Computed values

Hf2GaGe3 (Amm2) by r²SCAN => reflectivity (450 nm) 54 %, reflectivity (550 nm) 55 %, reflectivity (633 nm) 53 %, reflectivity (650 nm) 52 %
Ca<sub>8</sub>Cu<sub>2</sub>Al (C2/m, No. 12) by r²SCAN => reflectivity (450 nm) 59 %, reflectivity (550 nm) 66 %, reflectivity (633 nm) 65 %, reflectivity (650 nm) 66 %
TiAg<sub>2</sub> (P6/mmm, No. 191) by r²SCAN => reflectivity (450 nm) 46 %, reflectivity (550 nm) 60 %, reflectivity (633 nm) 65 %, reflectivity (650 nm) 65 %
Ba2PdTaO6 (Fm-3m) by r²SCAN => reflectivity (450 nm) 18 %, reflectivity (550 nm) 16 %, reflectivity (633 nm) 11 %, reflectivity (650 nm) 11 %